Computed values

Compound  Space group  Method  Hole self-trapping energy [eV]  Depth of the hole polaron level [eV]
zinc selenate  I-4, tetragonal  DFT-r2SCAN  0.74  2.19
IO4Sr2V  Pbcm, orthorhombic  DFT-r2SCAN  0.54  1.64